{"compound": "YGa3", "space_group": "Pm-3m", "method": "DFT (r2SCAN)", "unit cell volume [Å³]": 76.56, "number of formula units Z": 1, "volume per atom [Å³]": 19.14}
{"compound": "InAlGa2PSb3", "space_group": "Cm", "method": "DFT (LDA)", "cell volume [Å³]": 431.4, "number of formula units Z": 2}
{"compound": "YZn3P3", "space_group": "P63/mmc", "method": "hybrid DFT (HSE06)", "volume of the conventional unit cell (14 atoms) [Å³]": 274.2}
{"compound": "ordered Sn0.5Si0.3Ge0.2", "space_group": "Cm", "method": "DFT-PBEsol", "cell volume (20 atoms) [Å³]": 548.0, "volume per atom [Å³]": 27.40}
{"compound": "infinite-layer SrCuO2", "space_group": "P4/mmm", "method": "SevenNet-l3i5 (machine-learned potential)", "cell volume V (Z = 1) [Å³]": 54.23}
{"compound": "LiNbFe2SiP", "space_group": "P4/nmm", "method": "DFT (r2SCAN)", "volume of the conventional unit cell [Å³]": 166.4, "number of formula units Z": 2}
{"compound": "GaAlSTeSe", "space_group": "P1", "method": "SevenNet-0+D3(BJ) (machine-learned potential)", "unit cell volume (Z = 4) [Å³]": 502.0}
{"compound": "CoAl2TeO8", "space_group": "Cmmm", "method": "SevenNet-l3i5 (machine-learned potential)", "cell volume (24 atoms) [Å³]": 240.3}